Task: estimate the r²SCAN shifted to the HSE06 gap result for monoclinic Ba2OsO5(OH) in Cm, #8.
Answer: refractive index at 589 nm (at 28° from a) 2.16, refractive index at 589 nm (along b) 2.27 and refractive index at 589 nm (at 15° from c) 2.37

Q: What does r²SCAN+rVV10 shifted to the HSE06 gap give for Rb3Er3PaS8 in R-3m?
A: The refractive index at 589 nm (across c) is 2.29 and the refractive index at 589 nm (along c) is 2.07.

Task: estimate the r²SCAN shifted to the HSE06 gap result for orthorhombic Tl2BaCeF8 in Pmmm, #47.
Answer: refractive index at 589 nm (along a) 1.88, refractive index at 589 nm (along b) 2.02 and refractive index at 589 nm (along c) 1.90

Task: estimate the r²SCAN+rVV10 shifted to the HSE06 gap result for monoclinic CsTl2In3Br6 in C2/m, #12.
Answer: refractive index at 589 nm (at 10° from c) 2.49, refractive index at 589 nm (along b) 2.54 and refractive index at 589 nm (nearly perpendicular to the bc plane) 2.59